Computed values

Crystal  Space group  Method  Conventional cell volume (Z = 2) [Å³]
Y4Al2O  I4/mmm  DFT-PBEsol  325.7